Computed values

Ga2MgSb2Te (P63/mmc, hexagonal) | HSE06 with spin-orbit coupling | Eg (HSE06+SOC): 0.00 eV | E_inv (HSE06, negative for inverted bands): -0.43 eV | HSE06 topological band gap: 0.00 eV
ordered Cs0.5Li0.5Bi (R-3m, rhombohedral) | HSE06 with spin-orbit coupling | Eg (HSE06+SOC): 0.00 eV | E_inv (HSE06, negative for inverted bands): -0.38 eV | HSE06 topological band gap: 0.00 eV
PbBa2NaH (P4/mmm, tetragonal) | HSE06 with spin-orbit coupling | Eg (HSE06+SOC): 0.00 eV | HSE06 topological band gap: 0.00 eV